Calculated properties

| Crystal | Symmetry | Method | Volume of the unit cell (32 atoms) [Å³] |
|---|---|---|---|
| Ta$_2$AgPd$_3$Cu$_2$ | I4/mmm | N12 | 476.0 |